Simulation summary

r2SCAN+DMFT at 600 K gives In3O6V (R-3) a magnetic ions' share of the states at the poorer edge of the gap by DMFT, taken as 0 if there is no gap or a wide band sets it of 67 %.
r²SCAN gives AsFeNTh (P4/nmm) a rms displacement at 298 K (Th, perpendicular to c) of 0.067 Å, a rms displacement at 298 K (Fe, c) of 0.096 Å, a rms displacement at 298 K (Fe, perpendicular to c) of 0.093 Å, a rms displacement at 298 K (As, c) of 0.094 Å and a rms displacement at 298 K (As, perpendicular to c) of 0.088 Å.
r²SCAN predicts that a (001) slab of V3Zn2 (I4/mmm) (Zn termination above V and Zn) has a work function of 4.77 eV.
GGA-PBEsol gives Ag2BaF8Ti (P2/m) (remark: doubtful) an electron effective mass of 2.28 m_e.
r2SCAN+rVV10 gives a-Si0.7C0.13N0.05H0.12 (2.350 g/cm3) (remark: a learned potential made the glass) a Cahill-Pohl minimum thermal conductivity at 300 K of 1.2 W/(m K), a Cahill-Pohl minimum thermal conductivity at high temperature of 1.5 W/(m K), a longitudinal speed of sound of 7.92 km/s and a transverse speed of sound of 4.68 km/s.
HSE12 predicts that AgInZr6 (Pm-3) (remark: without LO-TO splitting) has a highest zone-center phonon of 257 cm-1.
r2SCAN with HSE06 band edges predicts that a lithium-for-zinc substitution in Ag2S4SnZn (I-4) has a transition level above valence band (0/-1) of 0.08 eV and a transition level below conduction band (0/-1) of 1.55 eV.
r²SCAN predicts that BaRh2Ga3 (Cmcm) has a permittivity at 633 nm (ε1) of -5.5 and a permittivity at 633 nm (ε2) of 15.
HSE06 with spin–orbit coupling gives positive charge carriers (holes) in glaserite-type K3O8ScV2 a highest power factor over relaxation time (300 K) of 27 ×10¹⁰ W/(m K² s), a highest power factor over relaxation time (600 K) of 36 ×10¹⁰ W/(m K² s) and a highest power factor over relaxation time (900 K) of 38 ×10¹⁰ W/(m K² s).
r2SCAN with hybrid band edges gives an a-Al0.8Zn0.2O1.4 gate dielectric on 4H-SiC (remark: a learned potential made the glass) a hole barrier of 3.062 eV.
r2SCAN+rVV10 gives Ba3PtSe2 (Immm) an elastic constant (C11) of 69.4 GPa, an elastic constant (C12) of 13.8 GPa, an elastic constant (C13) of 39.7 GPa, an elastic constant (C22) of 94.5 GPa, an elastic constant (C23) of 13.9 GPa and an elastic constant (C33) of 69.2 GPa.
vdW-DF3-opt1 gives Cl6GeNa2Zn (R3) a formation energy of -1.45 eV/atom.
r²SCAN predicts that a (010) slab of Ba2F6ORu (Cc) (F termination above F and Ba) has a surface energy of 0.46 J/m2.
vdW-DF-cx predicts that a slab cut parallel to the (110) plane of Cu4Ni (about 8 Å thick ({210} on the underlying cubic axes), with Ru for the outermost Cu) has a calculated band gap of 0.00 eV.
r²SCAN predicts that a (100) slab of AsSY (Pnma) (S termination above Y) has a tensile surface stress averaged over directions of 2.7 N/m.
r2SCAN+rVV10 predicts that InPaS5Tl2 (Cmc21) has a formation energy of -1.05 eV/atom.
r²SCAN predicts that IrO2 (P42/mnm) (+6.75% shear strain between [110] and [001]) has a mean distance to the nearest neighbour of 1.960 Å, a shortest distance from O to its first shell of neighbours of 1.956 Å and a longest distance from O to its first shell of neighbours of 2.016 Å.
r2SCAN+rVV10 gives AgBiNa2 (Cmcm) a bulk modulus of 26 GPa.
HSE gives Cs6NbP4 (P63mc) a calculated band gap of 0.21 eV.
r2SCAN+rVV10 gives SnIrS3 (P21/m) a reflectance (450 nm) of 37 %, a reflectance (550 nm) of 40 %, a reflectance (633 nm) of 45 % and a reflectance (650 nm) of 45 %.
r2SCAN+U predicts that BaNi2O7Sn2 (I4/mmm) (at 300 K) has a lattice thermal conductivity (a) of 7.1 W/(m K), a lattice thermal conductivity (b) of 7.1 W/(m K) and a lattice thermal conductivity (c) of 4.1 W/(m K).
r²SCAN gives Mg4IrZn2 (R-3m) an interband ε2 (3 eV) of 12 and an interband ε2 (5 eV) of 5.6.
HSE gives Bi3H4MnNS6 (R3) a density of 4.853 g/cm³, a mean distance to the nearest neighbour of 2.027 Å, a lattice constant a of 9.880 Å, a lattice constant c of 10.83 Å and a mean distance from the Bi site to its 3 nearest neighbours of 2.580 Å.
r²SCAN predicts that Ga3PtSn2Y3 (P-62m) has a reflectance (450 nm) of 52 %, a reflectance (550 nm) of 56 %, a reflectance (633 nm) of 54 % and a reflectance (650 nm) of 54 %.